Simulation summary

P2Sc4Se in R-3m | r2SCAN meta-GGA | average Bader volume of Sc 15.1 Å³ | average Bader volume of P 28.4 Å³ | average Bader volume of Se 28.5 Å³
CuGaPt4 in C2/m | r2SCAN meta-GGA | average Bader volume of Pt 16.6 Å³ | average Bader volume of Cu 9.9 Å³ | average Bader volume of Ga 9.8 Å³
AuRuSc2 in P4/mmm | r2SCAN meta-GGA | average Bader volume of Sc 10.4 Å³ | average Bader volume of Ru 24.4 Å³ | average Bader volume of Au 25.6 Å³
La11Ni4Ag9 in Cmmm | r2SCAN meta-GGA | average Bader volume of La 24.0 Å³ | average Bader volume of Ni 19.9 Å³ | average Bader volume of Ag 28.4 Å³